Cs<sub>2</sub>MnF<sub>5</sub> (P4/mmm) by r2SCAN+U -> mean Mn spin magnetic moment including the spin polarization it induces 4 μB
CrF4 (P21/c) by r2SCAN+U+rVV10 (remark: Some of its fitted couplings may be false, so none of these values can be relied on) -> mean Cr spin magnetic moment including the spin polarization it induces 2 μB
Ti<sub>4</sub>TaFe (C2/m) by r2SCAN meta-GGA -> mean Fe spin magnetic moment including the spin polarization it induces 0.47 μB
Sr<sub>2</sub>MnHfO<sub>6</sub> (C2/m) by r2SCAN+U -> mean Mn spin magnetic moment including the spin polarization it induces 3 μB
KLiMnO<sub>2</sub> (C2/m) by r2SCAN meta-GGA -> mean Mn spin magnetic moment including the spin polarization it induces 4.83 μB
Sr<sub>3</sub>Cu<sub>2</sub>O<sub>6</sub> (I4/mmm) by r2SCAN meta-GGA -> mean Cu spin magnetic moment including the spin polarization it induces 1.4 μB
zinc-blende MnS by r2SCAN meta-GGA -> mean Mn spin magnetic moment including the spin polarization it induces 4.76 μB
Cr<sub>2</sub>Zn<sub>9</sub>Ga<sub>3</sub> (P-3m1) by r2SCAN meta-GGA -> mean Cr spin magnetic moment including the spin polarization it induces 2.09 μB
InCrSbF<sub>6</sub> (P1) by r2SCAN+U+rVV10 -> mean Cr spin magnetic moment including the spin polarization it induces 4 μB
HfV2O6 (C2/m) by r2SCAN+U -> mean V spin magnetic moment including the spin polarization it induces 1 μB
VRh<sub>2</sub>Zn (Fm-3m) by r2SCAN meta-GGA -> mean V spin magnetic moment including the spin polarization it induces 1.84 μB
C14 CrBe<sub>2</sub> by r2SCAN meta-GGA (remark: With all its spins parallel, the crystal lies 369 meV per spin above this order in r2SCAN, which is far less than in the model. So its spins don't follow the model, and none of these values can be relied on; may be wrong, to judge by measurements) -> mean Cr spin magnetic moment including the spin polarization it induces 2.55 μB